Tm3Fe4Ge4 in Immm by DFT-r2SCAN → maximum atomic-sphere spin moment excluding 4f moments 2.62 μB, energy of the most stable non-altermagnetic spin configuration with respect to the most stable altermagnetic one -182 meV per magnetic atom
Cu2Co3Ho in P6/mmm by DFT-r2SCAN → maximum atomic-sphere spin moment excluding 4f moments 1.73 μB